formula & symmetry & case & theory & result \\
\hline
CuSrGe2 & Cmcm, #63 & - & PBEsol & D(E) averaged from about 0.4 eV below to about 0.4 eV above E_F 0.355 states/eV per atom \\
VTi4Ge3 & C2/c, #15 & manganese-for-vanadium substitution, 1-in-4 replacement & r2SCAN & D(E) averaged from about 0.4 eV below to about 0.4 eV above E_F 0.757 states/eV per atom \\
SnNiY & P31m, #157 & neutral missing nickel atom (next to 6 Sn and 3 Y), 27-atom supercell & r2SCAN & D(E) averaged from about 0.4 eV below to about 0.4 eV above E_F 0.492 states/eV per atom \\
Bi2SnHg & Pm-3m, #221 & - & r2SCAN & D(E) averaged from about 0.4 eV below to about 0.4 eV above E_F 0.508 states/eV per atom; total-energy difference E − E(ordered Fm-3m) -5.155 meV per atom \\